Calculations on NiPt₆Rh₄Ru (No. 2) (same cell size and shape as Rh₄Co₆NiRu) with HSE06 yield a computed bandgap energy of 0.00 eV.
With r²SCAN, we obtain for KNaSiF6 (Pnma) an E_hull of 6 meV atom⁻¹, a cohesion energy of 4.69 eV per atom and a density ρ of 2.80 g/cm^3.
Calculations on Bi₂PTa₆ (No. 189) with MACE-MPA-0 (machine-learned potential) yield an atomic volume of 18.2 Å³/atom.
With r²SCAN, we obtain for In₂O₆SnSr (No. 148) (absolute temperature 600 K) a cubic anharmonicity of the forces at classical thermal amplitudes as a percentage of the harmonic term of 23, a % of heat-carrying phonon scattering from 4ph processes of 8 and a coherence contribution to lattice thermal conductivity in percent of 8.
With r²SCAN, we obtain for La2Pt9Al (Cmmm) a N(EF) of 0.48 per eV per atom.
With r²SCAN, we obtain for AlFe₆Ge (No. 123) a density ρ of 7.45 g/cm^3, an energy relative to competing phases of 32 meV atom⁻¹, a cohesion energy of 4.53 eV per atom and a DOS at EF of 0.55 per eV per atom.
Calculations on HgMg₄Pt₃ (No. 123) with HSE06 (remark: doubtful: it includes the strain energy of another functional's geometry) yield a ΔEf of -0.78 eV per atom.
Calculations on GeO₆Si₂ (No. 15) with r²SCAN yield a Ge 4s orbital occupancy per atom of 0.5, a centroid of the occupied Ge 4s PDOS (E_VBM = 0) of -7.91 eV, a Ge 4p orbital occupancy per atom of 1.0, a centroid of the occupied Ge 4p PDOS (E_VBM = 0) of -4.40 eV, a Si 3p orbital occupancy per atom of 0.9 and a centroid of the occupied Si 3p PDOS (E_VBM = 0) of -4.39 eV.